LDA gives beta-RuNb a cell volume (2 atoms) of 30.39 Å³. r2SCAN+rVV10 predicts that trigonal LuAlTeO₆ in P312, No. 149 has a unit cell volume (9 atoms) of 102.8 Å³. HISS gives monoclinic Pb₃S₂I₂ in C2/m, No. 12 a volume of the unit cell (Z = 2) of 498.3 Å³. PET-MAD-S 1.6 (machine-learned potential) gives orthorhombic SrGa₂Zn₂ in Imm2, No. 44 a volume of the conventional unit cell of 200.5 Å³ and a number of atoms in the cell of 10. r2SCAN gives CeIrSi in P213 a conventional cell volume (12 atoms) of 255.2 Å³ and a volume per atom of 21.27 Å³. r2SCAN predicts that Na2CdSnS3Se in Cm has a cell volume V of 442.4 Å³, a number of atoms in the cell of 16 and a volume per atom of 27.65 Å³. HSE06 predicts that orthorhombic Sr₃Fe₂O₅ in Immm, No. 71 has a conventional cell volume (Z = 2) of 290.0 Å³. r2SCAN+U gives K2CoV2O7 in P-421m a unit cell volume of 398.6 Å³, a number of atoms in the cell of 24 and a volume per atom of 16.61 Å³.